DFT results

Q: What does MACE-MPA-0 (machine-learned potential) give for Mg2Zn3O5 (Cm)?
A: The unit cell volume is 246.1 Å³ and the number of formula units Z is 2.

Task: estimate the DFT-PBEsol result for Al3VC2P2 (P-3m1).
Answer: unit-cell volume (Z = 2) 188.9 Å³

Task: estimate the r²SCAN+rVV10 result for Pb2SbAt (R-3m, #166).
Answer: conventional cell volume (hexagonal axes) 436.8 Å³ and number of formula units Z 3

Task: estimate the DFT-PBEsol result for Al3As2Sb (Imm2, #44).
Answer: cell volume V 298.9 Å³ and number of formula units Z 2